Calculated properties

K2TaNbO6 (No. 225) was studied in r²SCAN, where its unit cell volume (40 atoms) equals 509.4 Å³.